Au<sub>5</sub>Zn<sub>3</sub> in Cmmm, #65
functional: r²SCAN
states at Fermi level with spin-orbit coupling: 0.25 per eV per atom

Ca4AuN2 in Cmcm, no. 63
functional: r²SCAN
states at Fermi level with spin-orbit coupling: 0.29 per eV per atom

Sc2Ir5GeSi2 in P4/mbm
functional: r²SCAN
states at Fermi level with spin-orbit coupling: 0.29 per eV per atom

AuSnTe in P3m1, #156
functional: r2SCAN+rVV10
states at Fermi level with spin-orbit coupling: 0.38 per eV per atom

La<sub>2</sub>Sc<sub>2</sub>Bi<sub>2</sub>P in I4/mmm, #139
functional: r2SCAN+rVV10
states at Fermi level with spin-orbit coupling: 0.79 per eV per atom

TiCo<sub>4</sub>Ir in F-43m, #216
functional: r²SCAN
states at Fermi level with spin-orbit coupling: 0.72 per eV per atom
cohesive energy with spin-orbit coupling: 5.17 eV/atom

SrAu6Ge3 in R3
functional: r²SCAN
states at Fermi level with spin-orbit coupling: 0.39 per eV per atom

Sc<sub>5</sub>Co<sub>2</sub>PtIn<sub>2</sub> in P4/mbm, #127
functional: r²SCAN
states at Fermi level with spin-orbit coupling: 0.53 per eV per atom